DFT results

According to r²SCAN+rVV10, FrLaZnSe3 (space group Cmcm) has a principal component of the electric field gradient at the francium site of 9.85 ×10²¹ V/m², an EFG asymmetry parameter η at the Fr site of 0.83, a principal component of the electric field gradient at the lanthanum site of 5.21 ×10²¹ V/m², an EFG asymmetry parameter η at the La site of 0.13, a magnitude of the La quadrupole coupling constant of 25.9 MHz and a highest zero-field quadrupole resonance frequency of the La nuclei of 5.55 MHz.
According to r2SCAN, Ti4GeC2Sb (space group P-6m2) has a principal component of the electric field gradient at the antimony site of -26.1 ×10²¹ V/m², an EFG asymmetry parameter η at the Sb site of 0.00, a magnitude of the Sb quadrupole coupling constant of 343 MHz and a highest zero-field quadrupole resonance frequency of the Sb nuclei of 103 MHz.
At the r2SCAN level, In3Pt4CaSr2 (space group P-4m2) shows a principal component of the electric field gradient at the strontium site of 1.42 ×10²¹ V/m², an EFG asymmetry parameter η at the Sr site of 0.89, a magnitude of the Sr quadrupole coupling constant of 10.4 MHz, a highest zero-field quadrupole resonance frequency of the Sr nuclei of 1.62 MHz, a principal component of the electric field gradient at the calcium site of 2.48 ×10²¹ V/m² and an EFG asymmetry parameter η at the Ca site of 0.00.
According to r2SCAN, Na3Sc(BO3)2 (space group P21/c) has a principal component of the electric field gradient at the scandium site of 1.26 ×10²¹ V/m², an EFG asymmetry parameter η at the Sc site of 0.33, a magnitude of the Sc quadrupole coupling constant of 6.70 MHz, a highest zero-field quadrupole resonance frequency of the Sc nuclei of 1.42 MHz, a principal component of the electric field gradient at the boron site of 2.68 ×10²¹ V/m² and an EFG asymmetry parameter η at the B site of 0.04.
At the r2SCAN level, NbEu3O6 (space group P21/c) shows a principal component of the electric field gradient at the niobium site of -2.77 ×10²¹ V/m², an EFG asymmetry parameter η at the Nb site of 0.71, a magnitude of the Nb quadrupole coupling constant of 21.4 MHz and a highest zero-field quadrupole resonance frequency of the Nb nuclei of 3.42 MHz.
According to r2SCAN, LaYSc6 (space group P-6m2) has a principal component of the electric field gradient at the lanthanum site of 2.26 ×10²¹ V/m², an EFG asymmetry parameter η at the La site of 0.00, a magnitude of the La quadrupole coupling constant of 11.2 MHz, a highest zero-field quadrupole resonance frequency of the La nuclei of 2.41 MHz, a principal component of the electric field gradient at the yttrium site of 2.37 ×10²¹ V/m² and an EFG asymmetry parameter η at the Y site of 0.00.
According to r2SCAN, Ca2ZnAl (space group Amm2) has a principal component of the electric field gradient at the zinc site of 7.35 ×10²¹ V/m², an EFG asymmetry parameter η at the Zn site of 0.64, a magnitude of the Zn quadrupole coupling constant of 21.7 MHz, a highest zero-field quadrupole resonance frequency of the Zn nuclei of 6.09 MHz, a principal component of the electric field gradient at the aluminum site of 2.86 ×10²¹ V/m² and an EFG asymmetry parameter η at the Al site of 0.60.
According to r2SCAN, V6NiGe (space group Pm-3) has a principal component of the electric field gradient at the vanadium site of -2.64 ×10²¹ V/m², an EFG asymmetry parameter η at the V site of 0.87, a magnitude of the V quadrupole coupling constant of 3.32 MHz, a highest zero-field quadrupole resonance frequency of the V nuclei of 0.654 MHz, a principal component of the electric field gradient at the nickel site of 0.00 ×10²¹ V/m² and a principal component of the electric field gradient at the germanium site of 0.00 ×10²¹ V/m².